When maghrebite (MgAl2(AsO4)2(OH)2·8H2O) is calculated with r²SCAN, the distance to the convex hull is 0.0 meV/atom, the E_coh is 4.13 eV/atom and the calculated density is 2.55 g cm⁻³. Measurements on it find a density of 2.46 g/cm³ (maghrebite, triclinic, X-ray density from cell).